Computed values

We ran HSE06 + SOC on electrons in Ba4Ti3O10 [Fmm2] and found that its S (900 K, doping 1e+18 cm⁻³) is -706 μV/K, its S (900 K, doping 1e+19 cm⁻³) is -508 μV/K, its S (900 K, doping 1e+20 cm⁻³) is -311 μV/K and its S (900 K, doping 1e+21 cm⁻³) is -144 μV/K.